formula, symmetry, method, remark, result
GeMn₂O₄, "Fd3̄m, No. 227", DFT-HSE06, not the ground state, magnetic moment 10.00 μB/formula unit
LaThIrPt₅Ga, "Cm, No. 8", DFT-r2SCAN, -, net magnetic moment 0.00 μB per formula unit
ZrTiIn₂, "P4/mmm, No. 123", DFT-r2SCAN, -, total magnetic moment per formula unit 1.01 Bohr magnetons
Y8Si, Pbcm, DFT-r2SCAN, -, magnetic moment 4.33 μB/formula unit